Calculations on trigonal Ba₃MoO₉Ta₂ (No. 164) with r²SCAN+U yield an elastic constant C11 of 298 GPa, an elastic constant C12 of 107 GPa, an elastic constant C13 of 121 GPa, an elastic constant C33 of 289 GPa, an elastic constant C44 of 112 GPa and an elastic constant C14 of -19.3 GPa. With DFT (r2SCAN), we obtain for monoclinic Mn₂NZn (No. 12) an elastic constant C11 of 229 GPa, an elastic constant C12 of 40.3 GPa, an elastic constant C13 of 39.6 GPa, an elastic constant C22 of 224 GPa, an elastic constant C23 of 44.8 GPa and an elastic constant C33 of 222 GPa. Calculations on triclinic Ti₂Zr₁₃ (No. 2) with DFT (r2SCAN) yield an elastic constant C24 of 6.8 GPa, an elastic constant C25 of 8.1 GPa, an elastic constant C26 of 7.4 GPa, an elastic constant C34 of -3.2 GPa, an elastic constant C35 of -2.3 GPa and an elastic constant C36 of 0.5 GPa. Calculations on Mg2TaPt3Sb3 (Cc) with DFT (r2SCAN) yield an elastic constant C46 of -10.3 GPa. Calculations on orthorhombic Cu₂Sn₇Sr₃ (No. 65) with DFT (r2SCAN) yield an elastic constant C11 of 87.4 GPa, an elastic constant C12 of 37.0 GPa, an elastic constant C13 of 37.7 GPa, an elastic constant C22 of 90.2 GPa, an elastic constant C23 of 30.6 GPa and an elastic constant C33 of 71.9 GPa. With DFT (r2SCAN), we obtain for cubic K₂O₃Sn₂ (No. 199) an elastic constant C11 of 48.7 GPa, an elastic constant C12 of 15.5 GPa and an elastic constant C44 of 20.7 GPa. Calculations on orthorhombic Ag₅SSe₂ (No. 44) with DFT (r2SCAN) yield an elastic constant C11 of 77.7 GPa, an elastic constant C12 of 40.0 GPa, an elastic constant C13 of 53.6 GPa, an elastic constant C22 of 52.9 GPa, an elastic constant C23 of 35.3 GPa and an elastic constant C33 of 58.7 GPa. Calculations on hexagonal GaHfNi₂ (No. 194) with DFT (r2SCAN) yield an elastic constant C11 of 295 GPa, an elastic constant C12 of 130 GPa, an elastic constant C13 of 110 GPa, an elastic constant C33 of 280 GPa and an elastic constant C44 of 67.8 GPa. Calculations on BaSO3 (Pm) with DFT (r2SCAN) yield an elastic constant C46 of 1.6 GPa. With DFT (r2SCAN), we obtain for monoclinic Ag₈Mg₃ (No. 12) an elastic constant C44 of 50.6 GPa, an elastic constant C55 of 26.3 GPa, an elastic constant C66 of 48.7 GPa, an elastic constant C15 of -14.8 GPa, an elastic constant C25 of -0.8 GPa and an elastic constant C35 of 15.4 GPa. With r²SCAN+U and HSE06, we obtain for tetragonal CrO₆SnV (No. 102) an elastic constant C11 of 272 GPa, an elastic constant C12 of 196 GPa, an elastic constant C13 of 154 GPa, an elastic constant C33 of 462 GPa, an elastic constant C44 of 110 GPa and an elastic constant C66 of 220 GPa. Calculations on monoclinic aluminum phosphate (No. 4) with DFT (r2SCAN) yield an elastic constant C46 of 2.2 GPa. Calculations on monoclinic Pd₂Pt₂Sn (No. 12) with DFT (r2SCAN) yield an elastic constant C11 of 276 GPa, an elastic constant C12 of 175 GPa, an elastic constant C13 of 164 GPa, an elastic constant C22 of 232 GPa, an elastic constant C23 of 184 GPa and an elastic constant C33 of 251 GPa. With r²SCAN+rVV10, we obtain for hexagonal Bi₂Ca₂Sn (No. 194) an elastic constant C11 of 69.4 GPa, an elastic constant C12 of 51.3 GPa, an elastic constant C13 of 22.0 GPa, an elastic constant C33 of 41.1 GPa and an elastic constant C44 of 13.0 GPa. Calculations on monoclinic BNi₈P₂ (No. 12) with DFT (r2SCAN) yield an elastic constant C46 of 13.9 GPa. Calculations on LiVO(PO4) (P-1) with r²SCAN+U yield an elastic constant C24 of -8.7 GPa, an elastic constant C25 of 3.7 GPa, an elastic constant C26 of -16.1 GPa, an elastic constant C34 of -10.2 GPa, an elastic constant C35 of -6.7 GPa and an elastic constant C36 of 0.2 GPa. With DFT (r2SCAN), we obtain for hexagonal CuNdSi (No. 194) an elastic constant C11 of 186 GPa, an elastic constant C12 of 47.3 GPa, an elastic constant C13 of 71.6 GPa, an elastic constant C33 of 111 GPa and an elastic constant C44 of 55.1 GPa. Calculations on monoclinic BiCuS₃Sr (No. 11) with DFT (r2SCAN) yield an elastic constant C46 of -0.7 GPa. Calculations on hexagonal zinc oxide (No. 186) with DFT (r2SCAN) yield an elastic constant C11 of 210 GPa, an elastic constant C12 of 133 GPa, an elastic constant C13 of 108 GPa, an elastic constant C33 of 234 GPa and an elastic constant C44 of 36.1 GPa. Calculations on tetragonal Cu₂S₄ZnZr (No. 121) with DFT (r2SCAN) yield an elastic constant C11 of 98.2 GPa, an elastic constant C12 of 78.0 GPa, an elastic constant C13 of 68.0 GPa, an elastic constant C33 of 93.4 GPa, an elastic constant C44 of 21.3 GPa and an elastic constant C66 of 30.6 GPa. Calculations on rhombohedral In₄MgPd₂ (No. 166) with DFT (r2SCAN) yield an elastic constant C11 of 91.3 GPa, an elastic constant C12 of 55.1 GPa, an elastic constant C13 of 46.5 GPa, an elastic constant C33 of 98.2 GPa, an elastic constant C44 of 19.9 GPa and an elastic constant C14 of -6.1 GPa. With DFT (r2SCAN), we obtain for La8IrAl2 (C2/m) an elastic constant C44 of 14.4 GPa, an elastic constant C55 of 13.3 GPa, an elastic constant C66 of 23.1 GPa, an elastic constant C15 of -8.3 GPa, an elastic constant C25 of 5.9 GPa and an elastic constant C35 of -0.4 GPa. With r²SCAN+rVV10, we obtain for triclinic C₃₄H₃₀N₂NiO₁₂ (No. 2) an elastic constant C11 of 69.0 GPa, an elastic constant C12 of 33.8 GPa, an elastic constant C13 of 11.6 GPa, an elastic constant C22 of 39.7 GPa, an elastic constant C23 of 16.3 GPa and an elastic constant C33 of 30.2 GPa. Calculations on Sr2AgN (R-3m) with r²SCAN+rVV10 yield an elastic constant C11 of 75.7 GPa, an elastic constant C12 of 25.0 GPa, an elastic constant C13 of 24.7 GPa, an elastic constant C33 of 76.8 GPa, an elastic constant C44 of 22.4 GPa and an elastic constant C14 of 9.1 GPa. With r²SCAN+U, we obtain for Ni2Fe3Cr(PO4)6 (R3) an elastic constant C11 of 248 GPa, an elastic constant C12 of 117 GPa, an elastic constant C13 of 90.1 GPa, an elastic constant C33 of 207 GPa, an elastic constant C44 of 52.5 GPa and an elastic constant C14 of 0.7 GPa. With r²SCAN+U, we obtain for monoclinic Fe₂O₈P₂Sr (No. 14) an elastic constant C44 of 37.7 GPa, an elastic constant C55 of 46.3 GPa, an elastic constant C66 of 47.0 GPa, an elastic constant C15 of -9.2 GPa, an elastic constant C25 of 6.9 GPa and an elastic constant C35 of 10.2 GPa. Calculations on tetragonal P₄PdSi₃ (No. 121) with DFT (r2SCAN) yield an elastic constant C11 of 162 GPa, an elastic constant C12 of 81.3 GPa, an elastic constant C13 of 83.7 GPa, an elastic constant C33 of 169 GPa, an elastic constant C44 of 72.8 GPa and an elastic constant C66 of 71.5 GPa. Calculations on Ca3Al2Si3 (Cmcm) with DFT (r2SCAN) yield an elastic constant C11 of 112 GPa, an elastic constant C12 of 23.9 GPa, an elastic constant C13 of 36.5 GPa, an elastic constant C22 of 76.0 GPa, an elastic constant C23 of 31.6 GPa and an elastic constant C33 of 86.4 GPa. Calculations on monoclinic Nb₃Ti₂Zn₂ (No. 12) with DFT (r2SCAN) yield an elastic constant C11 of 195 GPa, an elastic constant C12 of 101 GPa, an elastic constant C13 of 105 GPa, an elastic constant C22 of 191 GPa, an elastic constant C23 of 104 GPa and an elastic constant C33 of 179 GPa. Calculations on C18H14F4N2O2 (P-1) with r²SCAN+rVV10 yield an elastic constant C11 of 23.8 GPa, an elastic constant C12 of 20.0 GPa, an elastic constant C13 of 13.6 GPa, an elastic constant C22 of 49.6 GPa, an elastic constant C23 of 19.0 GPa and an elastic constant C33 of 20.3 GPa. With DFT (r2SCAN), we obtain for monoclinic Pd₈Pt₂Zn (No. 12) an elastic constant C11 of 277 GPa, an elastic constant C12 of 172 GPa, an elastic constant C13 of 130 GPa, an elastic constant C22 of 239 GPa, an elastic constant C23 of 177 GPa and an elastic constant C33 of 278 GPa. Calculations on orthorhombic Al₃Ti₂V₃ (No. 47) with DFT (r2SCAN) yield an elastic constant C44 of 96.9 GPa, an elastic constant C55 of 138 GPa and an elastic constant C66 of 123 GPa.